First-principles data

Compound, Symmetry, Functional, Result
MnNaP, #129, PBE, unit cell volume (6 atoms) 99.88 Å³; volume per atom 16.65 Å³
cubic perovskite MgCsF3, -, r²SCAN, unit cell volume (Z = 1) 74.08 Å³